Computed values

beta1-NdMg3; r²SCAN; volume of the conventional unit cell (16 atoms) 404.2 Å³; volume per atom 25.26 Å³
InGaSbAs (space group P4/nmm); HISS; unit cell volume 188.5 Å³; number of formula units Z 2; volume per atom 23.56 Å³
Hf2ZrTiS4Se4 (space group P1); rVV10; unit cell volume 282.7 Å³; number of atoms in the cell 12
CaMgRh4O8 (space group F-43m); DFT-LDA; cell volume V (Z = 4) 640.3 Å³; volume per atom 11.43 Å³
Zr4CoP (space group I422); r²SCAN; unit-cell volume (12 atoms) 222.0 Å³
Zr2CSn MAX phase (space group P63/mmc); GGA-PBEsol; cell volume (8 atoms) 140.9 Å³
TaNb2Sb (space group Ama2); r²SCAN; volume of the conventional unit cell (16 atoms) 293.9 Å³
Tl3Cu5O4 (space group P21/c); r2SCAN+U; unit cell volume 869.8 Å³; number of atoms in the cell 48
PtPdSi2 (space group Pmn21); GGA-PBEsol; unit cell volume (Z = 2) 117.8 Å³
gamma′-AlNi3 (space group Pm-3m); GGA-PBEsol; cell volume (4 atoms) 43.54 Å³
B2 ZnAu; GGA-PBEsol; cell volume (Z = 1) 30.78 Å³
Zn4P6N12Te (space group I-43m); r²SCAN; unit cell volume 571.8 Å³; number of formula units Z 2